Computed values

Crystal	Space group	Functional	Result
CsNiUS3	Cmcm	r²SCAN+rVV10	N(EF) including spin-orbit coupling 0.29 per eV per atom
In3Bi3Te5Se	Cm	HISS	calculated bandgap energy 0.69 eV
Zr3NiGa2Al3	P-62m	DFT (r2SCAN)	cell volume per atom 16.9 A^3/atom
Sr3Ga2N4	C2/c	DFT (r2SCAN)	formation enthalpy -0.78 eV per atom
Co7Sn	Fm-3m	SCAN	magnetic moment 1.36 μB per atom
Mn3Fe5	Cmmm	DFT (r2SCAN)	calculated bandgap energy 0.00 eV
TiCoCu	Cmcm	DFT (r2SCAN)	cell volume per atom 12.6 A^3/atom
Ca8Y	I4/mmm	DFT (r2SCAN)	elastic tensor component C11 38.1 GPa; elastic tensor component C12 3.2 GPa; elastic tensor component C13 18.1 GPa; elastic tensor component C33 23.5 GPa; elastic tensor component C44 16.9 GPa; elastic tensor component C66 4.1 GPa